Simulation summary

HSE12s gives MnNbZn$_{6}$ in P4/mmm (remark: doubtful) a cell volume of 123.4 Å³, a number of atoms in the cell of 8 and a volume per atom of 15.42 Å³.